HfNbS₄ in P3̄m1, No. 164 by PBEsol+DMFT => largest long-lived d-shell local moment in the paramagnetic state 0.230 Bohr magnetons, largest instantaneous d-shell magnetic moment 1.683 Bohr magnetons, quasiparticle mass enhancement 1.165
La₃Fe₂Ge₄ in C2/m, No. 12 by PBEsol+DMFT => largest long-lived d-shell local moment in the paramagnetic state 0.727 Bohr magnetons, largest instantaneous d-shell magnetic moment 1.915 Bohr magnetons, quasiparticle mass enhancement 1.510
ordered MnAl₀.₅In₀.₅ in P4/mmm, No. 123 by PBEsol+DMFT => largest long-lived d-shell local moment in the paramagnetic state 2.668 Bohr magnetons, largest instantaneous d-shell magnetic moment 3.030 Bohr magnetons
MnNi6Cu in P4/mmm by PBEsol+DMFT => largest long-lived d-shell local moment in the paramagnetic state 3.403 Bohr magnetons, largest instantaneous d-shell magnetic moment 3.595 Bohr magnetons